| formula | symmetry | functional | calculated E_gap [eV] |
|---|---|---|---|
| PbThS₃ | P2₁/m | DD-r²SCANH | 1.95 |